Simulation summary

Calculations on CsMnVF6 (space group Imma) with PBE+U yield a net moment of 0.00 μB/formula unit.

Calculations on TlSnNb2S4 (space group P-6m2) with r²SCAN+rVV10 yield a total magnetic moment of 0.00 μB/formula unit.

Calculations on CoNiCu$_{6}$Al$_{4}$ (space group C2/m) with EV93 (remark: another spin order may be lower) yield a total magnetic moment of 2.14 μB per formula unit.

With r²SCAN+D4, we obtain for ZrNbI$_{5}$ (space group P$\bar{1}$) a total magnetic moment of 0.00 μB per formula unit.

Calculations on SbFeO$_{3}$ (space group P4mm) with DFT-r2SCAN yield a net moment per formula unit of 0.00 μB.

With DFT-r2SCAN, we obtain for Co$_{3}$FeGaSe$_{6}$ (space group P6$_{3}$) a magnetic moment of 0.00 μB/formula unit.

With DFT-PBE, we obtain for Li$_{2}$MgAg (space group Fm$\bar{3}$m) a total magnetic moment of 0.00 μB per formula unit.

With DFT-r2SCAN, we obtain for Ag$_{2}$HgSnTeSe$_{3}$ (space group P1) a total magnetic moment of 0.00 μB per formula unit.

With DFT-PBEsol, we obtain for Cr$_{4}$FeAl$_{6}$ (space group Immm) (remark: not the ground state) a total magnetic moment of 10.63 μB per formula unit.

With DFT-r2SCAN, we obtain for Ni$_{3}$Au$_{4}$ (space group I4/mmm) (remark: the magnetic order is undecided) a magnetic moment of 1.16 μB per formula unit.

With DFT-r2SCAN, we obtain for Mn2Sn3O8 (space group P63mc) a net magnetic moment per f.u. of 0.00 Bohr magnetons.

With DFT-r2SCAN, we obtain for Sr9Ge3N2 (space group P-3m1) a magnetic moment of 0.89 μB per formula unit.

Calculations on TiSiAs (space group Pnma) with DFT-r2SCAN yield a magnetic moment of 0.00 μB per formula unit.

Calculations on V$_{2}$SnC MAX phase with DFT-r2SCAN (remark: the magnetic order is undecided) yield a magnetic moment of 0.00 μB per formula unit.

Calculations on gamma-TiCu (space group P4/nmm) with DFT-PBE yield a net moment per formula unit of 0.00 μB.

With DFT-r2SCAN, we obtain for Ba$_{2}$HCl$_{2}$F (space group P4/nmm) a magnetic moment of 0.00 μB per formula unit.

Calculations on TiTaO$_{4}$ (space group P2/c) with DFT-PBEsol yield a total magnetic moment of 0.98 μB per formula unit.

With DFT-HSE06, we obtain for TiMoReS$_{6}$ (space group P3m1) a magnetic moment of 0.14 μB per formula unit.

With DFT-r2SCAN, we obtain for manganese ditelluride (space group R$\bar{3}$m) a magnetic moment of 3.1 μB per formula unit.

Calculations on CrHf$_{15}$O$_{32}$ (space group P1) with DFT-r2SCAN (remark: the magnetic order is undecided) yield a magnetic moment of 2.00 μB per formula unit.

Calculations on TlLuW2O8 (space group C2/c) with DFT-r2SCAN yield a net magnetic moment per f.u. of 0.00 Bohr magnetons.

With DFT-r2SCAN, we obtain for Zn$_{2}$HfO$_{4}$ (space group Cc) a magnetic moment of 0.00 μB/formula unit.

Calculations on CoPtNi (space group Imm2) with DFT-PBEsol yield a total spin moment of 2.90 μB/formula unit.

With DFT-r2SCAN, we obtain for LaNi$_{8}$BeSi$_{4}$ (space group I4/mcm) a total magnetic moment of 0.00 μB/formula unit.

With DFT-HSE06, we obtain for normal spinel cobalt gallate a total magnetic moment per formula unit of 0.00 μB.

With DFT-r2SCAN, we obtain for β′-molybdenum(VI) oxide a magnetic moment per formula unit of 0.00 μB.

Calculations on Nb$_{4}$WSe$_{10}$ (space group R3m) with r²SCAN+rVV10 yield a magnetic moment of 3.52 μB/formula unit.

Calculations on C$_{4}$H$_{16}$Cl$_{4}$CuN$_{2}$O$_{2}$ (space group C2/c) with r²SCAN+rVV10 yield a magnetic moment of 1.00 μB per formula unit.

Calculations on Co$_{2}$FeSb$_{3}$O$_{12}$ (space group I4$_{1}$md) with r²SCAN+U yield a magnetic moment per formula unit of 0.00 μB.

With r²SCAN+U, we obtain for FeCrO$_{4}$(OH) (space group C2/c) a net moment of 0.00 μB/formula unit.

Calculations on BiAl2S4 (space group P4/nnc) with DFT-r2SCAN yield a net moment of 0.00 μB/formula unit.

With optB88-vdW, we obtain for BiAlTe (space group Pnma) a total magnetic moment of 0.00 μB/formula unit.